compound, theory, average electron effective mass [m₀]
defect chalcopyrite Ga₂HgSe₄, r2SCAN+rVV10, 0.15